Task: estimate the Boltzmann transport with scattering in proportion to the density of states (r2SCAN's bands fitted to HSE06's, with spin-orbit coupling) result for rhombohedral Ir7SnCuBi4Te3Se8 [R3, no. 146] (temperature: 600, bands: hse06, doping: 19).
Answer: Seebeck coefficient with 10¹⁹ electrons per cm³ at 600 K, with scattering in proportion to the density of states -351 μV/K and Seebeck coefficient with 10¹⁹ holes per cm³ at 600 K, with scattering in proportion to the density of states 474 μV/K